First-principles data

At the r2SCAN+U shifted to the HSE06 gap level, CrIn2F6 (space group P-1, no. 2) shows a refractive index at long wavelengths of 1.74, an electronic permittivity of 3.03, a refractive index at 589 nm of 1.80, a birefringence at long wavelengths of 0.178, a birefringence at 589 nm of 0.237 and a Abbe number of 15.